Computed values

formula, symmetry, case, functional, remark, result, experimental value
RbKNbCl6, P-31c, -, r2SCAN+rVV10 shifted to the HSE06 gap, -, theoretical E_onset − Eg 0.09 eV; direct absorption edge (α = 10 μm⁻¹) 4.65 eV; direct-transition absorption coefficient α(589 nm) 0.00 per μm; maximum theoretical PV efficiency for a 0.5-micrometer-thick absorber (direct absorption only) 8.1 %, -
Pt₄Zr₃P₄, I4̄2m, -, HSE06, -, theoretical min. direct gap 1.262 eV, -
InZnTi, P6₃/mmc, -, r²SCAN, -, volume per atom 17.7 Å^3/atom, -
Co5B2, C2/c, -, PBEsol, without LO-TO splitting, highest optical phonon frequency at Γ 654 cm-1, -
Sc₅Sb₂, Cmcm, -, r²SCAN, -, modulus of rigidity (G) 43.9 GPa; elastic modulus (E) 110 GPa; transverse contraction ratio 0.25; mass per unit volume 4.73 g/cm^3; inverse volume compressibility 72.2 GPa; elastic anisotropy (universal index) 0.49, -
BaC₃P₃O₉NH₁₀, P1̄, -, r²SCAN, -, mass per unit volume 2.63 g/cm^3; formation energy with respect to competing phases 119 meV atom⁻¹; cohesion energy 4.59 eV atom⁻¹, -
CsZnBiBr6, P312, on the lattice of CsCdBiBr6, SOGGA, -, "lowest zone-center optical phonon frequency (negative if imaginary) 25.71 cm-1; relative permittivity εr (electronic contribution, averaged over directions) 3.527; long-wavelength refractive index n∞ averaged over polarisation directions 1.878; linear birefringence (e-ray index minus o-ray index) -0.278", -
U₄As₃N₄, Amm2, -, r²SCAN, -, volume per atom 17.5 Å^3/atom, -
AgCu₄Zr, F4̄3m, dilute V solute, r²SCAN, it replaces Ag, dissolution energy at saturation 0.18 eV; change in volume on solute incorporation 0.3 Å³ per solute atom; impurity moment μ_imp 2.6 Bohr magnetons, -
Nb₂HfP, Cmcm, -, PBEsol, -, electronic density of states near the Fermi level (within about 0.4 eV) 0.519 states/eV per atom, -
Co₂Ru₃, I4/mmm, -2.4% uniaxial strain along [001], PBEsol, -, volume per atom 12.1 Å^3/atom, -
ScGdSi, I4/mmm, -, r²SCAN, -, nearest-neighbour bond length d(Sc–Si) 2.87 Å; nearest-neighbour bond length d(Gd–Si) 3.08 Å, -
Sr2Ga2S5, Pbca, -, r²SCAN, -, average QTAIM atomic volume of Sr 19.2 Å^3; average QTAIM atomic volume of Ga 12.3 Å^3; average QTAIM atomic volume of S 29.9 Å^3, -
AuYTl₂S₃, C2/c, -, r2SCAN+rVV10, -, mass per unit volume 7.21 g/cm^3; formation energy with respect to competing phases 57 meV atom⁻¹; cohesion energy 4.22 eV atom⁻¹, -
CuAu₂, P4/nmm, -, OFR2, -, volume per atom 15.2 Å^3/atom, -
Ba₃As, R3̄m, -, r2SCAN+rVV10, -, mass per unit volume 3.61 g/cm^3, -
ZnMgSr, P4/nmm, -, r²SCAN, -, nearest-neighbour bond length d(Mg–Zn) 2.88 Å; nearest-neighbour bond length d(Sr–Zn) 3.38 Å, -
NiTaO₉P₂, Pnma, -, HSE06, -, maximum absolute site-projected moment within Ni spheres 1.82 Bohr magnetons; maximum absolute site-projected moment within O spheres 0.36 Bohr magnetons, -
BiAgSr₂, Fm3̄m, holes, r2SCAN with spin–orbit coupling, "The undoped crystal's own electrons and holes change the coefficient by 10 μV/K or more up to 10¹⁹ per cm³ at 300 K, up to 10²⁰ at 600 K and up to 10²⁰ at 900 K, and the second set's often at heavier doping and lower temperature too. Those values, of which some even have their sign reversed, hang on the gap, and on giving electrons and holes the same relaxation time. r2SCAN usually makes a gap too narrow. HSE06 gives these bands a gap of 0.04 eV", (PF/τ)_max (300 K) 18 ×10¹⁰ W/(m K² s); (PF/τ)_max (600 K) 54 ×10¹⁰ W/(m K² s); (PF/τ)_max (900 K) 90 ×10¹⁰ W/(m K² s), -
alpha-quartz SiO2, P3221, Zr on Si's site next to interstitial H, r²SCAN, -, Eb (positive if bound) for (Zr_{Si}–Hᵢ)⁺ from Zr_{Si}⁰ + Hᵢ⁺ 0.37 eV; Eb (positive if bound) for (Zr_{Si}–Hᵢ)⁻ from Zr_{Si}⁰ + Hᵢ⁻ 0.78 eV, -
parapierrotite (TlSb₅S₈), -, -, r2SCAN+rVV10, -, "theoretical direct gap Eg,dir with spin-orbit coupling included 1.70 eV", -
Zr₅HfN₅, C2/m, -, r²SCAN, -, plasma energy 4.22 eV; RMS Fermi velocity 4.65 ×10⁵ m/s; λ × ρ0 14.8 ×10⁻¹⁶ Ω m²; minimum plasma frequency 3.29 eV; ħω_p (max) 4.75 eV; figure of merit ρλ along the optimal transport axis 12.6 ×10⁻¹⁶ Ω m², -
Pd₂Ni₂Co₃, C2/m, -, r²SCAN, -, absolute value of the nuclear quadrupole coupling constant of palladium 24.3 MHz; highest-frequency Pd NQR line 7.23 MHz, -
ErPt2Sn, P63/mmc, -, r²SCAN, -, C11 239 GPa; C12 134 GPa; C13 96.1 GPa; C33 204 GPa; C44 52.9 GPa, -
GaRaAtO₆, P312, -, r²SCAN, -, "electron effective mass mn* (density of states) 0.59 m_0; effective conduction band density of states (300 K) 1.1e+19 per cm³; energy difference between the first and second conduction bands 4.55 eV; effective mass of holes 3.2 m_0; m*_DOS,h 9.0 m_0; 300 K effective density of valence-band states NV 6.8e+20 per cm³", -
CaB₃O₄(OH)₃·H₂O, P2₁, -, r2SCAN shifted to the HSE06 gap, -, direct absorption edge (α = 1 μm⁻¹) 8.10 eV; theoretical E_onset − Eg 0.53 eV; direct absorption edge (α = 10 μm⁻¹) 9.03 eV; direct-transition absorption coefficient α(589 nm) 0.00 per μm; maximum theoretical PV efficiency for a 0.5-micrometer-thick absorber (direct absorption only) 0.0 %, -
Fe₂LaCaO₆, Pmn2₁, -, HSE06, -, theoretical band gap in one spin channel 2.88 eV, -
B2 FeRh, Pm-3m, -, r²SCAN, -, net spin moment 2.20 μ_B/atom, "saturation moment per atom = 1.85 μB (CsCl-type, polycrystal, 52.0 at.% Rh; high-temperature ferromagnetic phase, extrapolated to 0 K, magnetization)"
Hf₃SiO₈, I4̄2m, "V_{Hf}, site 4d at 0 0.5 0.25", r2SCAN with HSE06 band edges, further charges may be stable, zero-phonon line (ZPL) for electron capture at q = -1 4.52 eV; lattice relaxation energy for electron capture by the -1 charge state 4.25 eV; average phonon energy ⟨ħω⟩ for electron trapping at a defect of charge -1 27 meV; lower bound on the electron–phonon coupling strength (Huang–Rhys S) for electron capture at defect charge -1 159.6; classical electron capture barrier ΔEb (initial charge -1) 0.00 eV, -
glassy Sb₂₈Ge₂₂Si₂₀Te₃₀, -, -, r2SCAN+rVV10, a learned potential made the glass, dens. 5.21 g/cm^3, -
Nb3S4, P63/m, -, r²SCAN, -, average QTAIM atomic volume of Nb 13.2 Å^3; average QTAIM atomic volume of S 22.4 Å^3, -
Bi₂Ni₂ZrMg, I4̄2d, "(001) surface, half a plane of Ni termination above MgZrBi₂, from the bulk band edges", r²SCAN, -, CBM depth below vacuum 3.42 eV, -